First-principles data

Rn (space group No. 225), initial structure: fcc by HSE06+BSE → lowest direct exciton binding energy 1.108 eV, energy of the first bright exciton 4.958 eV, refractive index at 589 nm including excitonic effects 1.714
calcium vanadium oxide (Ca₅V₃O₁₂) (space group No. 62) by r2SCAN (remark: the magnetic order is undecided) → total magnetic moment per atom 0.05 μB/atom
CoGa2O4 (space group Imma), at 300 K by r2SCAN+U → median mean free path of heat-carrying phonons 180 nm, median group velocity v_g of the heat carriers 3.9 km s⁻¹, median lifetime of heat-carrying phonons 38 ps
intermetallic ScTiRuFe (space group No. 216), constrained to the ScZrRuFe lattice by r2SCAN (remark: doubtful) → softest optical mode frequency at q = 0 (negative if unstable) 145.8 1/cm
LaNi₂(110) grown on InAs(110) by r2SCAN+rVV10 (remark: this method failed a lab check: work of separation) → ideal work of separation 2.07 J/m²
LaIrIn5 (space group P4/mmm) by r2SCAN → ρ_a(300 K) 13 micro-ohm cm, electrical resistivity along the c axis at 300 K 20 micro-ohm cm
intermetallic Sr₃ZnGa (space group No. 63) by r2SCAN+rVV10 → N_4d(E_F) of Sr in states/(eV·Sr atom) 0.54, N_3d(E_F) of Zn in states/(eV·Zn atom) 0.007, N_4s(E_F) of Ga in states/(eV·Ga atom) 0.021, N_4p(E_F) of Ga in states/(eV·Ga atom) 0.93
AlN(101̄0) grown on Mo(110) by r2SCAN+rVV10 (remark: this method missed its lab check) → out-of-plane ε_∞ of the film 4.20
HfZr2N3 (space group P-3m1) by PBEsol with spin–orbit coupling → ρ_a(300 K) 12 micro-ohm cm, electrical resistivity along the c axis at 300 K 13 micro-ohm cm
Cu₂SnTe₂S (space group No. 44) by r2SCAN, from the Fermi surface → average plasma frequency 1.51 eV
cesium strontium cadmium chloride (Cs₂SrCdCl₆) (space group No. 225), biaxial ε_∥ = +0.8%, (110) plane by r2SCAN → softest optical mode frequency at q = 0 (negative if unstable) -26.22 1/cm, average ε_∞ 2.717, static refractive index n(0) averaged over directions 1.648
C₆H₁₈B₃Cl₆N₃Si₃ (space group No. 161) by r2SCAN+rVV10 → elastic stiffness C11 20.8 GPa, elastic stiffness C12 7.9 GPa, elastic stiffness C13 5.6 GPa, elastic stiffness C33 15.6 GPa, elastic stiffness C44 4.4 GPa, elastic stiffness C14 0.3 GPa
SmPt2Cu3 (space group P6/mmm), (11-21) surface by r2SCAN → work function 4.14 eV
cesium thallium bismuth fluoride (Cs₂TlBiF₆) (space group No. 225) by HSE06 → high-frequency dielectric constant 2.65, index of refraction (n) 1.63, birefringence δ 0.000, sub-gap reflectivity R 0.057, electronic dipole polarizability 19.8 Å³ per formula unit
cesium strontium neptunium oxide (Cs₂Sr₂NpO₆) (space group No. 12) by r2SCAN+U → spin splitting between the valence band edges 0.14 eV, spin splitting between the conduction band edges 0.15 eV
PdSb₂(110) grown on SrO(100) by r2SCAN+rVV10 → shortest film–substrate distance 2.14 angstrom, interface dipole potential step ΔV 2.42 eV
C₈H₄F₄N₂O₄ (space group No. 15) by r2SCAN+rVV10 → energy above the convex hull 535 meV atom⁻¹, cohesive energy (E_coh) 4.81 eV per atom, calculated density 1.98 g cm⁻³
La₄Ge₂I₃ (space group No. 164) by r2SCAN with the coupling to phonons → electronic heat capacity coefficient γ_el (r2SCAN functional) 9.92 mJ/(mol K²)
I-42d ZnSnAs2(110) on F-43m InP(110) by HSE06 (remark: not checked against measurements) → hole barrier from ZnSnAs₂ into InP 0.50 eV, electron barrier from InP into ZnSnAs₂ -0.22 eV
rubidium scandium neptunium telluride (Rb₃Sc₂NpTe₆) (space group No. 12) by r2SCAN+rVV10 → magnitude of the Np spin magnetic moment with spin-orbit coupling 3.68 μ_B
Zr2Fe3Ge (space group P63/mmc) by r2SCAN → bulk elastic modulus 136 GPa
barium aluminum ruthenium oxide (Ba₅AlRu₂O₁₁) (space group No. 62) by r2SCAN → energy above the convex hull 0.0 meV atom⁻¹, cohesive energy (E_coh) 5.57 eV per atom, calculated density 6.01 g cm⁻³
NiIrSbO₆ (space group No. 102) by r2SCAN+U → high-frequency edge of the phonon DOS 784 1/cm, first moment of the normalized phonon density of states 402 1/cm, Debye temperature Θ_D based on the mean phonon frequency ⟨ω⟩ 771 K, widest gap in the phonon density of states 97 1/cm, zero-point energy 74.8 meV atom⁻¹, isochoric specific heat capacity (298 K) 0.346 J/g·K
Sc4TiAu5 (space group P4/mmm) by r2SCAN with spin–orbit coupling → Ti orbital magnetic moment (spin quantization axis along a) 0.010 μ_B